DFT results

At the r2SCAN+U level, Ag3HgVO4 (space group P1) shows an E$_{form}$ of -1.13 eV per atom.

According to r2SCAN+rVV10, NpHCl$_{6}$ (space group P$\bar{1}$) has a m*$_{DOS}$ (electrons) of 12 m0, an effective conduction band density of states (300 K) of 9.8e+20 cm⁻³, an energy of the next same-spin conduction band above the lowest conduction band of 0.08 eV, an effective hole mass for density of states calculations of 18 m0, a hole effective density of states (Nv) at 300 K of 2e+21 cm⁻³ and a VB1–VB2 splitting in the spin channel of the VBM of 0.19 eV.